r2SCAN meta-GGA run on UCuBa2O6 (space group I4/m) finished: hull distance = 21 meV per atom, atomization energy per atom = 5.88 eV atom⁻¹, density = 7.51 g cm⁻³, ΔH_f (incl. SOC) = -2.860 eV atom⁻¹
r²SCAN+rVV10 run on U2PaRb2S6 (space group C2/m) finished: hull distance = 36 meV per atom, atomization energy per atom = 5.34 eV atom⁻¹, density = 5.30 g cm⁻³, ΔH_f (incl. SOC) = -1.784 eV atom⁻¹
r²SCAN+U run on Fe2Ge3O8 (space group C2/m) finished: hull distance = 36 meV per atom, density = 5.51 g cm⁻³
r²SCAN+U run on WNbCaO6 (space group Pc) finished: hull distance = 100 meV per atom, density = 6.04 g cm⁻³